Calculated properties

r2SCAN+rVV10 gives rhombohedral SnBeK$_{2}$Cl$_{6}$ [R3] an electron effective mass in the ab plane of 2.0 m₀ and an electron mass parallel to the c-axis of 1.1 m₀.
r2SCAN+rVV10 shifted to the HSE06 gap gives Rb2Er2HfTe6 [C2/m] an index of refraction at 589 nm for light polarized perpendicular to the ab-plane of 2.68, a n (E ∥ a, λ = 589 nm) of 3.50 and a n$_{b}$(589 nm) of 3.56.
r²SCAN predicts that Hf2ZnN [Cmcm] has a cell parameter a of 3.220 Å, a b-axis length of 5.581 Å, a cell length c of 13.83 Å, a volumetric mass density of 11.66 g cm⁻³, a mean NN distance of 2.399 Å and an average distance from Hf to its 3 nearest neighbors of 2.233 Å.
r²SCAN predicts that orthorhombic Al$_{2}$ZnPt$_{3}$Zr$_{3}$ [Amm2] has a Zr-4d N(E$_{F}$) per eV per Zr atom of 0.81, a Pt-5d N(E$_{F}$) per eV per Pt atom of 0.19, a Zn-3d N(E$_{F}$) per eV per Zn atom of 0.008 and an Al-3p N(E$_{F}$) per eV per Al atom of 0.41.
r²SCAN gives MgBeO2 [Pna21] an isochoric specific heat capacity (298 K) of 0.956 J/g·K.
r²SCAN gives orthorhombic dicobalt silicide [Pnma] a modulus of rigidity of 117 GPa and a modulus of elasticity in tension of 302 GPa. In experiments on Co2Si (Pnma), the Young's modulus is 150 GPa.
r2SCAN+U predicts that triclinic GaFeMn$_{2}$O$_{6}$ [P1] has an isochoric specific heat capacity (298 K) of 0.575 J/g·K.
r²SCAN gives orthorhombic In$_{4}$AgPtSr$_{2}$ [Amm2] a 450 nm reflectance of 56 %, a 550 nm reflectance of 55 %, a 633 nm reflectance of 54 % and a 650 nm reflectance of 53 %.
r²SCAN predicts that ZrNb5C4 [C2/m] has a formation energy per atom of -0.6 eV per atom.
r²SCAN predicts that a (101)-oriented surface of orthorhombic Sn$_{3}$Au$_{3}$K [Pmmn] has a workfunction of 3.5 eV.
r2SCAN+rVV10 gives monoclinic Bi$_{2}$AuBa$_{6}$I$_{3}$ [C2/m] a hull distance of 29 meV atom⁻¹, a crystal binding energy relative to isolated atoms of 3.65 eV per atom, a volumetric mass density of 5.67 g cm⁻³ and a formation enthalpy with spin-orbit coupling of -1.418 eV per atom.
r²SCAN gives monoclinic InBa$_{2}$Ge [P2$_{1}$/m] a principal component of the electric field gradient at the indium site of -6.21 ×10²¹ V/m², an indium electric field gradient (EFG) asymmetry parameter of 0.10, an In quadrupolar coupling constant C$_{Q}$ (absolute value) of 116 MHz, a highest In NQR frequency of 19.3 MHz, a principal component of the electric field gradient at the germanium site of -5.67 ×10²¹ V/m² and a germanium electric field gradient (EFG) asymmetry parameter of 0.44.